Computed values

r2SCAN+rVV10 and r2SCAN gives Pb7SnTe8 (space group Fm-3m) an average high-frequency dielectric constant ε∞ of 25.48.

r²SCAN gives Cd2OS (space group Cmc2_1) an average high-frequency dielectric constant ε∞ of 6.38.

r2SCAN+rVV10 and r2SCAN predicts that GeIn2S (space group I-42d) has an average high-frequency dielectric constant ε∞ of 11.93.